HSE06 with spin–orbit coupling run on half-Heusler FeZrTe finished: undoped Seebeck coefficient with scattering by density of states (900 K) = 213 μV/K
r²SCAN run on Y2Ni4As3P (space group No. 115) finished: plasma frequency = 3.92 eV, rms Fermi velocity = 5.39 ×10⁵ m/s, resistivity times mean free path = 18.2 ×10⁻¹⁶ Ω m², lowest plasma frequency = 2.99 eV, highest plasma frequency = 4.31 eV, resistivity times mean free path along best axis = 14.6 ×10⁻¹⁶ Ω m²